r2SCAN run on SmMn3Sb3 (#63) finished: conduction-band density of states effective mass = 1.41 m_0, m*e along the lightest axis = 0.34 m_0, largest principal value of the conduction-band effective mass tensor = 3.51 m_0, splitting between the lowest and next conduction bands at the conduction band minimum = 0.00 eV, valence-band DOS effective mass = 1.58 m_0, hole effective mass in the lightest direction = 0.31 m_0
r²SCAN+rVV10 run on CsAgTe (#194) finished: conduction-band density of states effective mass = 0.15 m_0, m*e along the lightest axis = 0.10 m_0, largest principal value of the conduction-band effective mass tensor = 0.43 m_0, splitting between the lowest and next conduction bands at the conduction band minimum = 0.62 eV, valence-band DOS effective mass = 0.97 m_0, hole effective mass in the lightest direction = 0.27 m_0
r2SCAN run on FeSnSe2 (#59) finished: conduction-band density of states effective mass = 3.19 m_0, m*e along the lightest axis = 2.45 m_0, largest principal value of the conduction-band effective mass tensor = 23.45 m_0, splitting between the lowest and next conduction bands at the conduction band minimum = 0.48 eV, valence-band DOS effective mass = 0.94 m_0, hole effective mass in the lightest direction = 0.11 m_0
r2SCAN run on MgMoTe2Cl2 (P3m1) finished: conduction-band density of states effective mass = 2.33 m_0, m*e along the lightest axis = 0.60 m_0, splitting between the lowest and next conduction bands at the conduction band minimum = 0.92 eV, valence-band DOS effective mass = 2.57 m_0, hole effective mass in the lightest direction = 0.75 m_0, separation ΔE between the top valence band and the next lower band at the hole band edge = 1.86 eV
r²SCAN+rVV10 run on LiYNiSn (F-43m) finished: conduction-band density of states effective mass = 4.43 m_0, m*e along the lightest axis = 0.78 m_0, largest principal value of the conduction-band effective mass tensor = 0.78 m_0, splitting between the lowest and next conduction bands at the conduction band minimum = 2.40 eV, valence-band DOS effective mass = 1.92 m_0, hole effective mass in the lightest direction = 0.34 m_0
r²SCAN+rVV10 run on strontium hafnium sulfide (SrHfS3) (#62) finished: conduction-band density of states effective mass = 0.65 m_0, m*e along the lightest axis = 0.29 m_0, largest principal value of the conduction-band effective mass tensor = 1.34 m_0, splitting between the lowest and next conduction bands at the conduction band minimum = 0.31 eV, valence-band DOS effective mass = 0.65 m_0, hole effective mass in the lightest direction = 0.36 m_0
r²SCAN+rVV10 run on K2MnSbCl (#129) finished: conduction-band density of states effective mass = 0.55 m_0, m*e along the lightest axis = 0.54 m_0, largest principal value of the conduction-band effective mass tensor = 0.99 m_0, splitting between the lowest and next conduction bands at the conduction band minimum = 0.32 eV, valence-band DOS effective mass = 2.41 m_0, hole effective mass in the lightest direction = 0.39 m_0
r²SCAN+rVV10 run on cubic rubidium lead bromide (#221) finished: conduction-band density of states effective mass = 0.83 m_0, m*e along the lightest axis = 0.27 m_0, largest principal value of the conduction-band effective mass tensor = 0.27 m_0, splitting between the lowest and next conduction bands at the conduction band minimum = 0.00 eV, valence-band DOS effective mass = 0.16 m_0, hole effective mass in the lightest direction = 0.17 m_0